At the r²SCAN level, Ba3IrO5 (space group Immm) shows a K of 107 GPa.

At the r²SCAN level, Tl2Na2B10O17 (space group No. 15) shows a K of 18.5 GPa.

According to r²SCAN, CrTa8 (space group No. 139) has a K of 159 GPa.

According to r²SCAN+rVV10, In2GeTe4 (space group No. 82) has a K of 23.2 GPa.

At the r²SCAN level, Ni5S4 (space group I-42m) shows a K of 118 GPa.

At the r²SCAN+rVV10 level, ordered Hf0.5Ti0.5S2 (space group No. 10) shows a K of 31.4 GPa.

According to r²SCAN, V5As4 (space group No. 87) has a K of 90.6 GPa.

At the r²SCAN level, InMoO4F (space group C2/m) shows a K of 18.8 GPa.

According to r²SCAN, Sr2VN3 (space group Cmce) has a K of 92.1 GPa.

At the r²SCAN level, Ba5Nb4O15 (space group P-3m1) shows a K of 121 GPa.